{"formula": "Ba₂SnS₄", "sg": "Ama2", "xc": "r²SCAN+rVV10", "E_hull [meV/atom]": 13, "atomization energy per atom [eV per atom]": 4.58, "calculated density [g/cc]": 4.13, "DFT+SOC formation energy [eV per atom]": -1.692, "experimental value": "Ba2SnS4 (α, monoclinic, P21/c): density = 4.24 g/cm³ (X-ray diffraction)"}
{"formula": "AlOF", "sg": "Pmmn", "xc": "r²SCAN+rVV10", "E_hull [meV/atom]": 73, "atomization energy per atom [eV per atom]": 6.03, "calculated density [g/cc]": 3.52}